Simulation summary

| formula | space group | case | method | work function [eV] |
|---|---|---|---|---|
| AgBi5Te2 | P-3m1 | (0001) surface | r²SCAN+rVV10 | 4.10 |